At the WC level, TiVCN (space group P3m1) shows a formation energy of -0.93 eV/atom.
According to r2SCAN meta-GGA, Cs2Au3Zn3 (space group P3m1) has a formation energy of -0.27 eV/atom.
At the r2SCAN+rVV10 level, tetragonal Mn₃Rh₄Bi (space group I4/mmm, no. 139) shows a formation energy of -0.37 eV/atom.
According to r2SCAN+U+rVV10, cubic ScTi₃O₆ (space group I2₁3, no. 199) has a formation energy of -3.33 eV/atom.